gamma-Y$_2$Si$_2$O$_7$, oxygen-site carbon, Wyckoff position 2a (0, 0, 0) by r2SCAN with HSE06 band edges (remark: further charges may be stable) -> (+4/0) CTL above the VBM 2.27 eV, (+4/0) CTL below the CBM 4.45 eV, (0/-1) CTL above the VBM 3.76 eV, (0/-1) CTL below the CBM 2.97 eV, (-1/-2) CTL above the VBM 4.67 eV, (-1/-2) CTL below the CBM 2.06 eV
rhombohedral As1 Cd1 In1 S1 in R3m, arsenic vacancy defect by r2SCAN+rVV10 with HSE06 band edges (remark: further charges may be stable) -> (+1/0) CTL above the VBM 0.63 eV, (+1/0) CTL below the CBM 0.29 eV, (0/-1) CTL above the VBM 0.74 eV, (0/-1) CTL below the CBM 0.17 eV
trigonal In4 O9 Sc2 in P$\bar{3}$c1, hydrogen interstitial by r2SCAN with HSE06 band edges (remark: further charges may be stable) -> (+1/-1) CTL above the VBM 3.95 eV, (+1/-1) CTL below the CBM 0.06 eV
Ca2B6O11 in P21/c, interstitial O by r2SCAN with HSE06 band edges (remark: further charges may be stable) -> (0/-1) CTL above the VBM 2.48 eV, (0/-1) CTL below the CBM 5.04 eV, (-1/-2) CTL above the VBM 3.59 eV, (-1/-2) CTL below the CBM 3.93 eV
diamond-cubic Ge in Fd-3m, N on Ge's site next to interstitial O by HSE06 hybrid DFT -> (+1/0) CTL above the VBM 0.22 eV, (+1/0) CTL below the CBM 0.53 eV, (0/-1) CTL above the VBM 0.35 eV, (0/-1) CTL below the CBM 0.39 eV
Hg2ZnTe3 in Cc, Fe on Zn's site by r2SCAN+rVV10 with HSE06 band edges -> (+1/0) CTL above the VBM 0.26 eV, (+1/0) CTL below the CBM 0.40 eV
tetragonal Ag2 Mg1 Si1 Te4 in I$\bar{4}$2m, tellurium vacancy defect by HSE06 hybrid DFT (remark: further charges may be stable) -> (+2/+1) CTL above the VBM 0.23 eV, (+2/+1) CTL below the CBM 1.19 eV, (+1/0) CTL above the VBM 0.46 eV, (+1/0) CTL below the CBM 0.96 eV
SrAs in P-62m, C on As's site, site 2e at 0 0 0.3 by r2SCAN+rVV10 with HSE06 band edges -> (+1/0) CTL above the VBM 0.49 eV, (+1/0) CTL below the CBM 0.16 eV
monoclinic Bi2 Ca2 O5 in P2$_1$/c, oxygen vacancy defect, crystallographic site 4e, x/a = 0.31, y/b = 0.68, z/c = 0.94 by DD-RSH-CAM (remark: further charges may be stable; By its imaginary polar vibration the perfect crystal would distort at 0 K, and these numbers are for the undistorted form) -> (+2/0) CTL above the VBM 2.51 eV, (+2/0) CTL below the CBM 1.03 eV
Ca2(Se2O5)(SeO3) in P-1, interstitial O by r2SCAN with HSE06 band edges (remark: further charges may be stable) -> (0/-1) CTL above the VBM 2.65 eV, (0/-1) CTL below the CBM 2.28 eV, (-1/-2) CTL above the VBM 2.76 eV, (-1/-2) CTL below the CBM 2.16 eV
CaSn(BO3)2 in R-3, O vacancy by r2SCAN with HSE06 band edges (remark: further charges may be stable) -> (+2/0) CTL above the VBM 3.10 eV, (+2/0) CTL below the CBM 2.78 eV
trigonal Bi2 O6 Sr1 in P$\bar{3}$1m, bismuth antisite on the strontium site by DD-RSH-CAM (remark: further charges may be stable) -> (+1/0) CTL above the VBM 4.02 eV, (+1/0) CTL below the CBM 0.05 eV
ScAlCO in P63mc, O vacancy by r2SCAN with HSE06 band edges (remark: further charges may be stable) -> (+1/0) CTL above the VBM 0.75 eV, (+1/0) CTL below the CBM 1.43 eV
monoclinic O8 Pb2 Ti3 in C2/m, titanium-site niobium, site multiplicity 4, Wyckoff letter h, frac. coords 0 0.26 0.5 by DD-RSH-CAM (remark: further charges may be stable) -> (+1/0) CTL above the VBM 2.70 eV